First-principles data

r²SCAN run on WCo7 [P-6m2] finished: net moment = 1.1 μB/atom
PBEsol+SOC run on rhombohedral GdNaSe₂ [R3̄m, rhombohedral] finished: net moment = 1.7 μB/atom